Simulation summary

crystal & space group & method & result \\
\hline
K2Ga2As3 & P21/c & PET-OMAD-S (machine-learned potential) & volume of the conventional unit cell (Z = 8) 1443 Å³ \\
ThO2 & Fm-3m & HSE06 & volume of the conventional unit cell 173.9 Å³; number of formula units Z 4 \\
Al4InSbAs4 & Imm2 & HSE06 & volume of the conventional unit cell 503.7 Å³; number of formula units Z 2 \\
BaNa2P2 & I4/mmm & LDA & volume of the conventional unit cell 234.5 Å³; number of formula units Z 2; volume per atom 23.45 Å³ \\